With HSE06, we obtain for Ra$_{2}$ScUO$_{6}$ in Fm$\bar{3}$m a sizes of the largest moments within atomic spheres (U) of 0.88 μB.

Calculations on HfVPt$_{2}$S$_{8}$ in P2/m with rev-vdW-DF2 yield a volume of 19.3 Å³/atom.

With LDA, we obtain for Al$_{8}$NP$_{7}$ in P$\bar{4}$m2 (remark: doubtful: it includes the strain energy of another functional's geometry) a formation energy of -0.66 eV/atom.

With r2SCAN, we obtain for Ca$_{4}$Ir in I4$_{1}$/amd a resistivity times mean free path along worst axis of 34.7 ×10⁻¹⁶ Ω m².

With r2SCAN, we obtain for TlMnRhSe3 in Cmcm a net magnetic moment of 0.00 μB/atom.

Calculations on CaLaPt4Sn2 in P-6m2 with r2SCAN yield a field gradient Vzz (Ca) of -1.51 ×10²¹ V/m², a field gradient's asymmetry (Ca) of 0.00, a quadrupole coupling size (Ca) of 1.49 MHz, a highest NQR line (Ca) of 0.319 MHz, a field gradient Vzz (La) of -8.25 ×10²¹ V/m² and a field gradient's asymmetry (La) of 0.00.

With HSE06, we obtain for p-type carriers in TmP$_{5}$ (thulium pentaphosphide) in P2$_{1}$/m a Seebeck coefficient at 600 K (doping 1e+18 per cm³) of 540 μV/K, a Seebeck coefficient at 600 K (doping 1e+19 per cm³) of 353 μV/K, a Seebeck coefficient at 600 K (doping 1e+20 per cm³) of 179 μV/K and a Seebeck coefficient at 600 K (doping 1e+21 per cm³) of 89 μV/K.

With rev-vdW-DF2, we obtain for Li3(O2)F in P63/mmc a volume of 8.3 Å³/atom.